First-principles data

rhombohedral Cs2 F12 K2 Ti3 (R-3m, rhombohedral) by r²SCAN+U (remark: the magnetic order is undecided) -> net magnetic moment per f.u. 4.00 μB
VWO5 (Pm) by optB88-vdW (remark: another spin order may be lower) -> net magnetic moment per f.u. 0.77 μB
monoclinic Au2 Mn1 (C2/m, monoclinic) by HSE06 (remark: another spin order may be lower) -> net magnetic moment per f.u. 4.38 μB
cubic CoGa2O4 (cobalt gallate) (Fd-3m, cubic) by TASK -> net magnetic moment per f.u. 0.00 μB
rhombohedral Dy6 O12 W1 (R-3, rhombohedral) by r2SCAN (remark: 4f moments left out) -> net magnetic moment per f.u. 0.00 μB
Pb7SnTe8 (P-1) by r²SCAN+rVV10 -> net magnetic moment per f.u. 0.00 μB
Zn4TeCl6 (F-43m) by r2SCAN -> net magnetic moment per f.u. 0.00 μB
cubic Rb2SbBr6 (rubidium hexabromoantimonate(IV)) (Fm-3m, cubic) by r²SCAN+rVV10 -> net magnetic moment per f.u. 0.00 μB
tetragonal H6 Li8 Pd5 (I4/mmm, tetragonal) by r2SCAN -> net magnetic moment per f.u. 0.00 μB
La2MnFeO6 (R-3) by r²SCAN+rVV10 -> net magnetic moment per f.u. 7.01 μB
rhombohedral La1 S1 Sb1 Th1 (R3m, rhombohedral) by r2SCAN -> net magnetic moment per f.u. 0.00 μB
rhombohedral Cl3 Eu1 K1 (R-3, rhombohedral) by r²SCAN+rVV10 (remark: the magnetic order is undecided) -> net magnetic moment per f.u. 7.0 μB